Computed values

BiCa2Na3O6 [Fddd, #70] | hybrid DFT (HSE06) | ε_inf: 3.34 | index of refraction: 1.83 | optical anisotropy Δn: 0.075 | optical reflectivity at photon energies below E_g: 0.086 | electronic polarizability: 16.7 Å³ per formula unit
AlAs3CdSi [C2221, #20], (301)-oriented surface | DFT (r2SCAN) | surface energy σ: 0.73 J/m^2